Computed values

MnFe2Co3 (P4/mmm) by r2SCAN → conventional cell volume (Z = 1) 69.09 Å³